Calculated properties

Within PBEsol, hexagonal GdGa2 [P6/mmm] (remark: other calculations of this phase find no net moment) is found to have a net moment per formula unit of 7.15 μB.
monoclinic Co3Au3Ag2 [Pm] was studied in PBEsol, where its magnetic moment per formula unit equals 0.00 μB.
tetragonal Fe4Ni2CdGa [P-4m2] was studied in r²SCAN (remark: another spin order may be lower), where its net moment equals 11.46 μB/formula unit.
tetragonal KPt2B [I4/mmm] was studied in r²SCAN, where its magnetic moment equals 0.00 μB per formula unit.